Calculated properties

With r²SCAN+rVV10, we obtain for CoMn2S3 [R-3m] a volume of the conventional unit cell (hexagonal axes, Z = 3) of 290.3 Å³ and a volume per atom of 16.13 Å³.
With r²SCAN+U, we obtain for Mn2F5 [Imma] a cell volume V (Z = 4) of 414.4 Å³ and a volume per atom of 14.80 Å³.
Calculations on Mg2ScRuO6 [Pc] with DFT-r2SCAN yield a unit cell volume (Z = 2) of 214.6 Å³.
Calculations on Cs2UI4Br2 [P-1] with r²SCAN+U yield a unit cell volume (Z = 1) of 409.2 Å³ and a volume per atom of 45.47 Å³.
With r²SCAN+rVV10, we obtain for Na3LaSc2Se6 [C2/m] a unit cell volume of 587.5 Å³ and a number of atoms in the cell of 24.
With PET-OMAD-S (machine-learned potential), we obtain for Tl2SiSe3 [P-1] a unit cell volume (Z = 2) of 339.1 Å³.
Calculations on Sr2NH [R-3m] with DFT-r2SCAN yield a cell volume (hexagonal axes, Z = 3) of 237.5 Å³ and a volume per atom of 19.79 Å³.
Calculations on Sn2Ge3SeTe4 [R3m] with r²SCAN+rVV10 yield a cell volume (hexagonal axes) of 845.4 Å³, a number of atoms in the cell of 30 and a volume per atom of 28.18 Å³.
Calculations on Fe2CoNi [I4/mmm] with DFT-PBEsol yield a cell volume V (8 atoms) of 86.46 Å³.
Calculations on pyrite-type PtSb2 [Pa-3] with MACE-MPA-0 (machine-learned potential) yield a cell volume of 281.4 Å³ and a number of atoms in the cell of 12.
Calculations on LiCuSbO4 [P2/c] with DFT-r2SCAN yield a unit cell volume (Z = 2) of 158.9 Å³.
With DFT-r2SCAN, we obtain for Li10Zn3Ge4O16 [P1] a unit cell volume (33 atoms) of 352.8 Å³.